Calculated properties

formula & symmetry & case & functional & remark & result \\
\hline
Nb8AuIn & P4mm & - & r²SCAN & - & magnetic moment 0.0 μB per atom \\
Pt$_{2}$MnHf & P4/mmm & - & r²SCAN & - & reflectance (450 nm) 40 %; reflectance (550 nm) 51 %; reflectance (633 nm) 47 %; reflectance (650 nm) 47 % \\
C$_{9}$H$_{14}$Br$_{2}$O$_{2}$ & P-1 & - & r2SCAN+rVV10 & - & bulk over shear modulus 1.65; longitudinal sound speed 3.20 km/s; transverse sound speed 1.85 km/s; mean sound speed 2.06 km/s; Debye temperature 288 K; minimum lattice thermal conductivity 0.85 W/(m K) \\
Hf2WTiO8 & Pm & Cl substituting for O (site 6 of 8), 1 in 16 & HSE06 & - & largest spin moment on one atom 1.536 μB \\
Cr$_{4}$AlSe$_{8}$ & F-43m & - & r²SCAN & - & density 5.10 g/cm³ \\
Bi$_{2}$CuKO$_{2}$Se$_{2}$ & P-4m2 & - & AM05 & doubtful & hole mass (harmonic mean over directions) 0.772 m_e \\
monazite-type CaSO4 & P21/c & holes & r2SCAN + SOC & The holes are so heavy that they may hop rather than move in bands, which the calculation assumes & Seebeck coefficient at 600 K (doping 1e+18 per cm³) 808 μV/K; Seebeck coefficient at 600 K (doping 1e+19 per cm³) 610 μV/K; Seebeck coefficient at 600 K (doping 1e+20 per cm³) 412 μV/K; Seebeck coefficient at 600 K (doping 1e+21 per cm³) 213 μV/K \\
W3MoSe2S6 & P-6m2 & - & r2SCAN+rVV10 and r2SCAN & - & largest longitudinal e 0.04 C/m²; largest longitudinal d 0.2 pC/N; largest shear d 0.5 pC/N; size of hydrostatic d 0.0 pC/N; largest longitudinal g 1.9 mV m/N; largest thickness coupling k2 0.0 % \\
ZrPtBa$_{2}$O$_{6}$ & Fm-3m & - & r²SCAN & - & distance to the next valence band 0.00 eV \\
CaMgOS & Pca21 & - & HSE06 & - & calculated least direct gap 4.15 eV; calculated band gap with spin-orbit coupling 4.10 eV \\
SnMgSr$_{2}$O$_{5}$ & Cmc2$_{1}$ & - & HSE06 & - & electronic permittivity 3.48; refractive index 1.87; birefringence 0.100; reflectance below the gap 0.091; electronic polarisability 13.4 Å³ per formula unit \\
RuRb$_{2}$CsF$_{6}$ & Pmmn & - & r²SCAN & - & electrons per atom (filled shells, Cs 5p) 5.9; band centre from the valence band top (filled shells, Cs 5p) -8.67 eV; electrons per atom (filled shells, Rb 4p) 6.0; band centre from the valence band top (filled shells, Rb 4p) -11.13 eV; electrons per atom (filled shells, Ru 4d) 6.0; band centre from the valence band top (filled shells, Ru 4d) -2.39 eV \\
largely disordered Be$_{3}$Hf/a-Al$_{2}$O$_{3}$, interfacial oxygen 7 nm⁻² & - & - & r2SCAN with HSE06 band edges & a learned potential made the glass; doubtful & hole barrier 4.977 eV \\
Cr3Hf on amorphous ZrO2 & - & - & r2SCAN with HSE06 band edges & a learned potential made the glass; doubtful & hole barrier 4.07 eV \\
BaAgCuTe2 & Pnma & interstitial H & the study of a defect in DD-RSH-CAM (with r2SCAN's lattice and size correction) & - & defect's donor level by DD-RSH-CAM, below the conduction-band bottom 1.12 eV; defect's acceptor level by DD-RSH-CAM, above the valence-band top 0.70 eV; defect's deepest level by DD-RSH-CAM, from the nearer band edge 0.70 eV; formation energy of interstitial H⁺ at the valence-band top, from H2 gas, by DD-RSH-CAM 1.49 eV \\
BiInCa$_{2}$As & P2$_{1}$/m & - & r2SCAN+rVV10 & - & unscreened plasma energy of free electrons 4.13 eV; least unscreened plasma energy over polarisations 0.62 eV; lowest plasmon 12.55 eV; sunlight absorbed by an opaque piece 47 %; width of hyperbolic range 0.63 eV \\